First-principles data

Y2Cu3Zn2 in C2/m by r2SCAN → formation energy relative to the convex hull 60 meV per atom, cohesive energy 3.53 eV/atom, N(EF) 0.74 per eV per atom, band value of the electronic specific heat coefficient 12.18 mJ/(mol K²), ρ 6.74 g/cc